Simulation summary

With r2SCAN with HSE06 band edges, we obtain for the point defect Mg_{Y} in Sr6YAl(BO3)6 (R-3) (remark: further charges may be stable) a trap level Et − Ev (0/-1) of 1.63 eV and a trap depth Ec − Et (0/-1) of 5.19 eV.
Calculations on PbSn2SSe2 (P-3m1) with optB88-vdW yield a formation energy per atom of -0.65 eV atom⁻¹.
Calculations on Sn3GeO8 (Immm) (-2.4% biaxial strain in the (001) plane) with DFT-r2SCAN (remark: doubtful: two programs disagree under PBEsol) yield an energy relative to the unstrained structure of 27.54 meV atom⁻¹.
Calculations on ZrRhGa (P6_3/mmc) with DFT-r2SCAN yield a Vzz(Ga) of 9.48 ×10²¹ V/m², an asymmetry parameter η of the Ga EFG tensor of 0.00, a Ga quadrupolar coupling constant CQ (absolute value) of 39.2 MHz and a highest NQR transition frequency for Ga of 19.6 MHz.
Calculations on MoOF (C2/m) with DFT-HSE06 yield a calculated smallest direct band-gap energy Eg,dir of 2.82 eV.
Calculations on K4HfSb2F14 (P-1) with DFT-r2SCAN yield a K 3p orbital occupancy per atom of 6.0, an occupied K 3p band center relative to the valence band maximum of -10.70 eV, a Hf 5d orbital occupancy per atom of 1.5, an occupied Hf 5d band center relative to the valence band maximum of -3.95 eV, a Sb 5s orbital occupancy per atom of 1.6 and an occupied Sb 5s band center relative to the valence band maximum of -4.92 eV.
Calculations on the monoclinic Pd7Se2 (001)/orthorhombic CaSnO3 (010) interface with r2SCAN+rVV10 with HSE06 band edges (remark: this method failed a lab check: a barrier's change between two metals on one substrate) yield an n-type SBH of 1.72 eV and a p-type SBH of 2.48 eV.
With DFT-r2SCAN, we obtain for Al2SiO (I-42d) an aluminum 3p density of states at the Fermi energy per eV per aluminum atom of 0.040, a silicon 3p density of states at the Fermi energy per eV per silicon atom of 0.094 and an oxygen 2p density of states at the Fermi energy per eV per oxygen atom of 0.006.
Calculations on valence-band holes in Ge(PO4)F (Pnma) with r2SCAN + spin-orbit coupling yield a Seebeck coefficient S at T = 900 K and doping concentration 1e+18 cm⁻³ of 819 uV/K, a Seebeck coefficient S at T = 900 K and doping concentration 1e+19 cm⁻³ of 621 uV/K, a Seebeck coefficient S at T = 900 K and doping concentration 1e+20 cm⁻³ of 422 uV/K and a Seebeck coefficient S at T = 900 K and doping concentration 1e+21 cm⁻³ of 221 uV/K.
Calculations on LaMgNiSi2 (I-4m2) with DFT-r2SCAN yield a mean net atomic charge of La from Bader analysis of 1.44 e, a mean net atomic charge of Mg from Bader analysis of 1.56 e, a mean net atomic charge of Ni from Bader analysis of -0.55 e and a mean net atomic charge of Si from Bader analysis of -1.23 e.
Calculations on Sr2ScPt4Zn3 (C222) with DFT-PBEsol (remark: doubtful: it relaxed to a cell whose proportions differ from the given one's by over 8%) yield a DOS near EF (about ±0.4 eV) of 0.434 states/eV per atom.
With DFT-r2SCAN, we obtain for the (110) surface of Mg2TiAu3 (P4/mmm) (6.7 Å film) a surface energy γ of 1.09 J/m2.
With r2SCAN+rVV10 and r2SCAN, we obtain for Sr3Ca3As4P2 (P-62m) a 11 component of the elastic stiffness tensor in Voigt notation of 87.9 GPa, a 12 component of the elastic stiffness tensor in Voigt notation of 33.7 GPa, a 13 component of the elastic stiffness tensor in Voigt notation of 27.5 GPa, a 33 component of the elastic stiffness tensor in Voigt notation of 96.1 GPa and a 44 component of the elastic stiffness tensor in Voigt notation of 31.5 GPa.
Calculations on P63/mmc AlTi4N3(0001) on Pnma BiCuS2(001) with r2SCAN+rVV10 with HSE06 band edges (remark: this method failed a lab check: a barrier's change between two metals on one substrate) yield a p-type SBH of 1.14 eV.
With TASK, we obtain for Ga2BPAs2 (Imm2) (+3% biaxial strain in the (001) plane, other dimensions held) an electron band mass of 0.28 m₀.
Calculations on In (R-3m) with DFT-r2SCAN yield a maximum ρλ over the transport axes of 8.29 ×10⁻¹⁶ Ω m².
Calculations on Rb2TlMnCl6 (P-1) with r2SCAN+U+rVV10 yield a formation energy per atom of -1.69 eV atom⁻¹.
With r2SCAN+rVV10, we obtain for an AgCu2AsTe4(312) slab (I-42m) a surface energy γ of 0.44 J/m2.
Calculations on C12H13N7O3 (P-1) with r2SCAN+rVV10 yield an atomic volume of 8.9 Å³/atom.
Calculations on valence-band holes in Be2SnGeP4 (I-4) with HSE06 + spin-orbit coupling yield a Seebeck coefficient S at T = 900 K and doping concentration 1e+18 cm⁻³ of 647 uV/K, a Seebeck coefficient S at T = 900 K and doping concentration 1e+19 cm⁻³ of 450 uV/K, a Seebeck coefficient S at T = 900 K and doping concentration 1e+20 cm⁻³ of 261 uV/K and a Seebeck coefficient S at T = 900 K and doping concentration 1e+21 cm⁻³ of 110 uV/K.
With DFT-r2SCAN, we obtain for Ba4SiGe (R-3m) a formation energy per atom of -0.51 eV atom⁻¹.
With r2SCAN+rVV10 with HSE06 band edges, we obtain for a cubic CdSe (110)/tetragonal Bi2O2Se (103) stack a ΔEv (CdSe relative to Bi2O2Se) of 0.0443 eV and a ΔEc (CdSe relative to Bi2O2Se) of 0.486 eV.
Calculations on Zn2GaAl9 (P4/mmm) with DFT-r2SCAN yield a color coordinate L* of 95, an a* value of -1, a CIELAB yellow-blue coordinate b* of -1 and a C* of 2.
Calculations on BaAu4Bi2 (I4/mmm) with r2SCAN+rVV10 yield a real part of the relative permittivity at 633 nm of -5.6 and an imaginary permittivity ε″ at 633 nm of 15.
Calculations on K3PuO4(OH)2·2H2O (P2_1/c) with r2SCAN shifted to the HSE06 gap yield a n(0) of 1.77, an ε∞ of 3.12, a refractive index at 589 nm of 1.82, a zero-frequency electronic birefringence Δn(0) of 0.179, a 589 nm birefringence of 0.209 and an Abbe coefficient of 19.
Calculations on CsRbNaBi (P6_3mc) with r2SCAN+rVV10 shifted to the HSE06 gap yield a calculated absorption onset relative to the band gap of 0.27 eV, a direct optical absorption onset E_onset at 10 μm⁻¹ of 1.76 eV, an α_dir(589 nm) of 30 per μm and a limiting efficiency of a 0.5-micrometre-thick solar cell based on the direct absorption spectrum of 11.4 %.
With DFT-r2SCAN, we obtain for FePd9Ga2 (P4/mmm) a magnetic moment of 0.00 μB/atom.
Calculations on Ba3Ga2ZrO8 (P-3m1) with DFT-r2SCAN yield a mean net atomic charge of Ba from Bader analysis of 1.58 e, a mean net atomic charge of Ga from Bader analysis of 1.87 e, a mean net atomic charge of Zr from Bader analysis of 2.65 e and a mean net atomic charge of O from Bader analysis of -1.39 e.
Calculations on a cubic LiF (100)/cubic Ge (100) stack with r2SCAN+rVV10 with HSE06 band edges yield a ΔEv (LiF relative to Ge) of -5.83 eV and a ΔEc (LiF relative to Ge) of 5.35 eV.
With DFT-r2SCAN, we obtain for BaCuAg (P-6m2) (remark: metallic, and in good metals electrons carry most of the heat) an electron thermal conductivity ke at 300 K (WF law) of 51 W m-1 K-1, a K/G of 2.24, a longitudinal sound velocity of 3.20 km s⁻¹, a transverse speed of sound of 1.69 km s⁻¹, a mean acoustic wave velocity of 1.89 km s⁻¹, a Debye temperature θD of 187 K and a minimum lattice thermal conductivity of 0.40 W m-1 K-1.
With r2SCAN+rVV10, we obtain for CsAg2TcCl8 (P-1) a magnetic moment of 0.00 μB/atom.
With r2SCAN+U, we obtain for NiTa2O6 (P4_2/mnm) (temperature: 600 K) a force from third-order IFCs as % of that from second-order IFCs at classical thermal displacements of 20, a Γ_4ph as a percentage of Γ_total for heat-carrying phonons of 21 and a wave-like tunneling share of κL in percent of 26.